Simulation summary

- Sn2Pt2ZrSc [R3m, No. 160]: DFT (r2SCAN) colour CIELAB (L*) 74, colour CIELAB (a*) -3, colour CIELAB (b*) -7, colour CIELAB (C*) 7
- ScCu2AgGa2 [P-3m1]: DFT (r2SCAN) colour CIELAB (L*) 79, colour CIELAB (a*) 4, colour CIELAB (b*) 7, colour CIELAB (C*) 8
- SnPtRh2Sc4 [R-3m, No. 166]: DFT (r2SCAN) colour CIELAB (L*) 64, colour CIELAB (a*) 12, colour CIELAB (b*) -4, colour CIELAB (C*) 13
- La3Pt8Cu [R3m]: DFT (r2SCAN) colour CIELAB (L*) 78, colour CIELAB (a*) -4, colour CIELAB (b*) 2, colour CIELAB (C*) 4